First-principles data

compound  space group  case  method  remark  result
CsCrV2O7  P2/c, #13  -  r²SCAN+U  -  compression modulus 69 GPa
Rb2FeO4  Pnma, #62  -  HSE06  -  magnitude of the largest Fe magnetic moment within atomic spheres 1.46 μ_B
Na2CuH3  Cmce, #64  -  HSE06  -  calculated Eg 3.65 eV
CrV2O6  P42/mnm  -  r²SCAN+U  -  dip position in the reflection spectrum 520 nm; dip reflectance 20 %
Ca2Zn2P3  C2/m, #12  -  r²SCAN with spin–orbit coupling  The undoped crystal's own electrons and holes change the coefficient by 10 μV/K or more up to 10¹⁸ per cm³ at 600 K and up to 10¹⁹ at 900 K, and the second set's often at heavier doping and lower temperature too. Those values hang on the gap, and on giving electrons and holes the same relaxation time. r2SCAN usually makes a gap too narrow. HSE06 gives these bands a gap of 0.98 eV  smallest eigenvalue of the σ/τ tensor at zero doping and 300 K 9.7e-06 ×10¹⁸ per Ω m s; smallest eigenvalue of the σ/τ tensor at zero doping and 600 K 0.0065 ×10¹⁸ per Ω m s; smallest eigenvalue of the σ/τ tensor at zero doping and 900 K 0.063 ×10¹⁸ per Ω m s
Sc4BiAs2Te  Cmmm, #65  -  PBEsol  -  polycrystalline longitudinal sound velocity 4.814 km s⁻¹; isotropic aggregate VS 2.780 km s⁻¹; Debye temperature derived from elastic moduli 325.0 K
RbIF8  P4/nmm, #129  -  r²SCAN  -  in-plane (ab) electron effective mass 1.2 m_e; me*[001] 1.4 m_e
FeAlGe  P4/nmm  +2.25% shear strain between [110] and [001]  HSE06  -  lowest Γ-point phonon frequency excluding acoustic modes (imaginary reported as negative) 152.5 1/cm
MgZnS2  Cm, #8  -  r²SCAN  -  linear pressure coefficient of Eg 65.1 meV/GPa; calculated band gap volume deformation potential -4.43 eV; calculated direct-gap volume deformation potential aV -4.43 eV; incompressibility K 68.0 GPa
IrGa2  Fm-3m  -  r²SCAN+rVV10  -  calculated Eg 0.00 eV
orthorhombic BiSbSe3  Pnma, #62  antimony-on-bismuth antisite (SbBi)  DD-RSH-CAM  further charges may be stable  charge-state transition level (2+/0) referenced to the VBM 0.35 eV; charge-state transition level (2+/0) under the CBM 0.92 eV
alpha-ZnP2O6  C2/c  -  r²SCAN  -  Fröhlich coupling constant α for electrons 2.20; polaronic binding energy of a conduction electron 157 meV; electron polaron mass 0.73 m_e; effective longitudinal optical phonon frequency 69 meV
Er3Cu4Sn4  C2/m, #12  -  r²SCAN  -  volume 20.1 Å3/atom
RbTl3Br8  C2/m, #12  -  r²SCAN+rVV10  -  effective mass of holes at an angle of 3° to [101] 0.80 m_e; mh* (∥ b) 5.3 m_e; effective mass of holes at an angle of 6° to [10−1] 6.4 m_e
Fe2B(211) [I4/mcm]/AlP(110) [F-43m] interface  -  -  r²SCAN+rVV10  this method failed a lab check: work of separation  ideal work of separation (W_sep) 1.94 J/m2
Pr3Si6N11  P4bm  -  r²SCAN  -  mean on-site interatomic force constant (IFC) for Pr 202 N/m; mean on-site interatomic force constant (IFC) for Si 567 N/m; mean on-site interatomic force constant (IFC) for N 365 N/m
TmOs2  P63/mmc  -  r²SCAN  -  perceptual lightness L* 83; CIE 1976 a* coordinate 0.00; CIELAB b* (+ yellow, − blue) 5; chroma (C*ab) 5
SrNiRu2O8  C2/m, #12  99Ru Mössbauer spectrum  r²SCAN  -  isomer shift (IS) at the Ru site relative to Ru metal 0.42 mm/s; quadrupolar coupling constant at the Ru nucleus 0.38 mm/s; main component Vzz of the EFG tensor at Ru 4.90 ×10²¹ V/m²; Ru quadrupolar asymmetry parameter ηQ 0.04
AgCdCl4  P21/c, #14  -  r²SCAN+rVV10  -  ⟨q_Bader⟩(Ag) 0.84 e; ⟨q_Bader⟩(Cd) 1.21 e; ⟨q_Bader⟩(Cl) -0.51 e
Cd3BiCl3  Pm, #6  -  r²SCAN  doubtful: the cells may differ in a second way, such as a distortion that only some of them made, so their differences needn't come from the stated change  electron effective mass 0.26 m_e
Hf3Sn  Pm-3m, #221  -  r²SCAN  -  plasma frequency 3.61 eV; root-mean-square Fermi velocity 4.20 ×10⁵ m/s; electrical resistivity times electron MFP 16.3 ×10⁻¹⁶ Ω m²
Rb2CdNp3O12  P-1  -  r²SCAN+U  -  total spin moment (SOC included) 0.95 μB per formula unit
spinel Sn3N4  Fd-3m  -  r²SCAN+rVV10 with the gap of HSE06, with independent particles  -  extinction coefficient κ of the film at a wavelength of 193 nm 0.97; film n at 193 nm 2.87
YNb2Al4  I4/mmm  -  r²SCAN  -  calculated Eg 0.00 eV
Li2ZnIn2Se4S  Cm  -  HSE06  -  calculated lowest direct band-gap energy E_dir 2.485 eV
Sr2Bi2O5  Pnma, #62  -  r²SCAN  -  average Bader volume of Sr 17.6 Å³; average Bader volume of Bi 24.2 Å³; average Bader volume of O 17.4 Å³
Sb2O2(Se2O5)(SeO3)2  Pc, #7  -  r²SCAN  -  convex hull distance ΔE_hull 0.0 meV per atom; cohesive energy 3.72 eV/atom; mass per unit volume 4.77 g/cm3; DFT+SOC formation energy -0.967 eV/atom
glassy Ge0.48Se0.4Te0.12  -  -  r²SCAN+rVV10  a learned potential made the glass; this method failed its lab check; its conductivities tend to be low  vibrational thermal conductivity at 100 K in the Allen–Feldman model 0.168 W/(m K); vibrational thermal conductivity at 150 K in the Allen–Feldman model 0.179 W/(m K); vibrational thermal conductivity at 200 K in the Allen–Feldman model 0.184 W/(m K); vibrational thermal conductivity at 250 K in the Allen–Feldman model 0.186 W/(m K); vibrational thermal conductivity at 400 K in the Allen–Feldman model 0.189 W/(m K); vibrational thermal conductivity at 500 K in the Allen–Feldman model 0.190 W/(m K)
Au4Ge  Cmmm  -  r²SCAN  -  ρλ along the worst axis 10.5 ×10⁻¹⁶ Ω m²
Na2InBiCl6  R3, #146  -  HSE06  -  enthalpy of formation -1.35 eV/atom
(310)-oriented ThRhSb surface  F-43m, #216  -  r²SCAN  -  surface energy 1.23 J/m2
Ti2WGa2  P4/mbm, #127  -  r²SCAN  -  main component Vzz of the EFG tensor at Ti 1.18 ×10²¹ V/m²; Ti quadrupolar asymmetry parameter ηQ 0.66; magnitude of the Ti quadrupole coupling constant 7.04 MHz; highest-frequency Ti NQR line 1.44 MHz; main component Vzz of the EFG tensor at W 11.6 ×10²¹ V/m²; W quadrupolar asymmetry parameter ηQ 0.00